When Y7Al in Fm-3m is calculated with DFT-r2SCAN (remark: metallic, and in good metals electrons carry most of the heat), the Pugh's ratio B/G is 1.73, the speed of sound (longitudinal) is 4.14 km s⁻¹, the S-wave velocity V$_S$ is 2.37 km s⁻¹, the Debye-averaged speed of sound is 2.63 km s⁻¹, the Debye temperature is 250 K and the κ$_{min}$ is 0.50 W/mK.

We ran r2SCAN+rVV10 on C$_{14}$H$_{20}$CoN$_{18}$S$_2$ in #2 and found that its Pugh's ratio B/G is 2.14, its speed of sound (longitudinal) is 3.70 km s⁻¹, its S-wave velocity V$_S$ is 1.99 km s⁻¹, its Debye-averaged speed of sound is 2.22 km s⁻¹, its Debye temperature is 304 K and its κ$_{min}$ is 0.90 W/mK.

When nickel platinum silicide (Ni$_3$PtSi$_4$) in #25 is calculated with DFT-r2SCAN (remark: metallic, and in good metals electrons carry most of the heat), the Pugh's ratio B/G is 2.33, the speed of sound (longitudinal) is 5.96 km s⁻¹, the S-wave velocity V$_S$ is 3.12 km s⁻¹, the Debye-averaged speed of sound is 3.49 km s⁻¹, the Debye temperature is 451 K and the κ$_{min}$ is 1.3 W/mK.

We ran r2SCAN+U on magnesium nickel manganese oxide (Mg$_{14}$NiMnO$_{16}$) in #47 and found that its Pugh's ratio B/G is 1.33, its speed of sound (longitudinal) is 9.29 km s⁻¹, its S-wave velocity V$_S$ is 5.70 km s⁻¹, its Debye-averaged speed of sound is 6.29 km s⁻¹, its Debye temperature is 887 K and its κ$_{min}$ is 2.6 W/mK.

When LiAl$_2$(OH)$_6$Cl in #193 is calculated with r2SCAN+rVV10, the Pugh's ratio B/G is 2.01, the speed of sound (longitudinal) is 6.49 km s⁻¹, the S-wave velocity V$_S$ is 3.55 km s⁻¹, the Debye-averaged speed of sound is 3.96 km s⁻¹, the Debye temperature is 549 K and the κ$_{min}$ is 1.6 W/mK.

When Ce$_2$Rh$_2$Ga intermetallic in #15 is calculated with DFT-r2SCAN (remark: metallic, and in good metals electrons carry most of the heat), the Pugh's ratio B/G is 3.78, the speed of sound (longitudinal) is 3.63 km s⁻¹, the S-wave velocity V$_S$ is 1.61 km s⁻¹, the Debye-averaged speed of sound is 1.81 km s⁻¹, the Debye temperature is 196 K and the κ$_{min}$ is 0.50 W/mK.

When Ti$_2$Pt$_2$InAl intermetallic in #187 is calculated with DFT-r2SCAN (remark: metallic, and in good metals electrons carry most of the heat), the Pugh's ratio B/G is 3.09, the speed of sound (longitudinal) is 4.64 km s⁻¹, the S-wave velocity V$_S$ is 2.21 km s⁻¹, the Debye-averaged speed of sound is 2.48 km s⁻¹, the Debye temperature is 291 K and the κ$_{min}$ is 0.78 W/mK.

We ran DFT-r2SCAN on γ′-TiCo$_3$ (remark: metallic, and in good metals electrons carry most of the heat) and found that its Pugh's ratio B/G is 3.17, its speed of sound (longitudinal) is 5.94 km s⁻¹, its S-wave velocity V$_S$ is 2.80 km s⁻¹, its Debye-averaged speed of sound is 3.15 km s⁻¹, its Debye temperature is 415 K and its κ$_{min}$ is 1.3 W/mK.

When yttrium aluminum selenide (Y$_2$AlSe) in #63 is calculated with DFT-r2SCAN (remark: metallic, and in good metals electrons carry most of the heat), the Pugh's ratio B/G is 1.61, the speed of sound (longitudinal) is 5.31 km s⁻¹, the S-wave velocity V$_S$ is 3.09 km s⁻¹, the Debye-averaged speed of sound is 3.43 km s⁻¹, the Debye temperature is 351 K and the κ$_{min}$ is 0.76 W/mK.

We ran DFT-r2SCAN on Sc3Co2Sn4 in C2/m (remark: metallic, and in good metals electrons carry most of the heat) and found that its Pugh's ratio B/G is 2.01, its speed of sound (longitudinal) is 4.54 km s⁻¹, its S-wave velocity V$_S$ is 2.48 km s⁻¹, its Debye-averaged speed of sound is 2.77 km s⁻¹, its Debye temperature is 302 K and its κ$_{min}$ is 0.71 W/mK.

We ran DFT-r2SCAN on La$_4$Pt$_3$Cu intermetallic in #25 (remark: metallic, and in good metals electrons carry most of the heat) and found that its Pugh's ratio B/G is 4.40, its speed of sound (longitudinal) is 3.19 km s⁻¹, its S-wave velocity V$_S$ is 1.33 km s⁻¹, its Debye-averaged speed of sound is 1.51 km s⁻¹, its Debye temperature is 153 K and its κ$_{min}$ is 0.38 W/mK.

We ran DFT-r2SCAN on Sc$_6$IrAg$_5$ intermetallic in #71 (remark: metallic, and in good metals electrons carry most of the heat) and found that its Pugh's ratio B/G is 2.95, its speed of sound (longitudinal) is 4.45 km s⁻¹, its S-wave velocity V$_S$ is 2.15 km s⁻¹, its Debye-averaged speed of sound is 2.42 km s⁻¹, its Debye temperature is 268 K and its κ$_{min}$ is 0.68 W/mK.

When nickel gold zinc nitride (Ni$_6$AuZnN$_2$) in #225 is calculated with DFT-r2SCAN (remark: metallic, and in good metals electrons carry most of the heat), the Pugh's ratio B/G is 3.43, the speed of sound (longitudinal) is 5.57 km s⁻¹, the S-wave velocity V$_S$ is 2.55 km s⁻¹, the Debye-averaged speed of sound is 2.87 km s⁻¹, the Debye temperature is 389 K and the κ$_{min}$ is 1.2 W/mK.

When Zr$_2$CoPt$_9$ intermetallic in #123 is calculated with DFT-r2SCAN (remark: metallic, and in good metals electrons carry most of the heat), the Pugh's ratio B/G is 2.49, the speed of sound (longitudinal) is 4.57 km s⁻¹, the S-wave velocity V$_S$ is 2.34 km s⁻¹, the Debye-averaged speed of sound is 2.62 km s⁻¹, the Debye temperature is 311 K and the κ$_{min}$ is 0.82 W/mK.

We ran DFT-r2SCAN on double perovskite Ba$_2$InNbO$_6$ and found that its Pugh's ratio B/G is 1.79, its speed of sound (longitudinal) is 6.38 km s⁻¹, its S-wave velocity V$_S$ is 3.61 km s⁻¹, its Debye-averaged speed of sound is 4.01 km s⁻¹, its Debye temperature is 492 K and its κ$_{min}$ is 1.3 W/mK.

When MgIr$_3$Ga$_2$ intermetallic in #123 is calculated with DFT-r2SCAN (remark: metallic, and in good metals electrons carry most of the heat), the Pugh's ratio B/G is 1.99, the speed of sound (longitudinal) is 4.90 km s⁻¹, the S-wave velocity V$_S$ is 2.69 km s⁻¹, the Debye-averaged speed of sound is 3.00 km s⁻¹, the Debye temperature is 370 K and the κ$_{min}$ is 0.98 W/mK.